| crystal | symmetry | system | method | result |
|---|---|---|---|---|
| LuY3O6 | C2 | point defect H_i, at the allowed chemical potentials that minimize its formation energy | r2SCAN with HSE06 band edges | formation energy (charge +1, Fermi level at VBM) -1.89 eV; formation energy (charge -1, Fermi level at VBM) 4.75 eV |
| Mg2HgZnSe4 | I-42m | Mg on Zn's site, in the growth that favours it most | r2SCAN+rVV10 with HSE06 band edges | formation energy (charge +2, Fermi level at VBM) 0.33 eV; formation energy (charge 0, Fermi level at VBM) 0.01 eV |